With HSE06 (on a learned potential's structures, which DFT didn't relax again where its forces were small, with any size correction from that potential's own relaxations, and in HSE06's lattice), we obtain for ordered Mg0.5Cd0.5O [R-3m] (remark: here with no correction for the supercell's size) a HSE06 migration energy for vacancy-mediated O diffusion along the most favorable pathway of 1.35 eV.
Calculations on FeGeAsO6 [P-31c] with HSE06 (on a learned potential's structures, which DFT didn't relax again where its forces were small, with any size correction from that potential's own relaxations, and in HSE06's lattice) yield a HSE06 migration energy for vacancy-mediated O diffusion along the most favorable pathway of 1.80 eV.